With harmonic phonons in HSE06 (as a correction to r²SCAN's), we obtain for MgSb2O6 (P4_2/mnm, tetragonal) (element: O) a lowest optical phonon at Γ (negative if imaginary) by HSE06 of 114 cm⁻¹, a highest phonon at Γ without the LO shift by HSE06 of 817 cm⁻¹, a lowest phonon among the waves that double the cell (negative if imaginary) by HSE06 of 72 cm⁻¹, a most imaginary phonon (negative, or 0 if there is none) by HSE06 of 0 cm⁻¹, a top of the phonon spectrum by HSE06 of 818 cm⁻¹ and a mean phonon frequency by HSE06 of 421 cm⁻¹.